Simulation summary

r2SCAN predicts that trigonal OsRuSrO6 [P312] has a CV at 50 K of 31.5 J/(mol K), a CV at 100 K of 72.0 J/(mol K), a CV at 200 K of 135.0 J/(mol K), a CV at 298 K of 171.0 J/(mol K), a CV at 600 K of 207.9 J/(mol K) and a CV at 1000 K of 218.7 J/(mol K).

r2SCAN predicts that trigonal ordered Sc4.5In1.5N [P-3m1] has a vibrational contribution to the entropy at 50 K of 14.0 J/(mol K), a vibrational contribution to the entropy at 100 K of 58.8 J/(mol K), a vibrational contribution to the entropy at 200 K of 142.1 J/(mol K), a vibrational contribution to the entropy at 298 K of 202.3 J/(mol K), a vibrational contribution to the entropy at 600 K of 317.8 J/(mol K) and a vibrational contribution to the entropy at 1000 K of 405.3 J/(mol K).